[DFT (r2SCAN)] Sr4PtCu3 (Pmm2): density of states at the Fermi level = 0.44 per eV per atom
[DFT (r2SCAN)] Mg2HfPd9 (P4/mmm): density of states at the Fermi level = 0.82 per eV per atom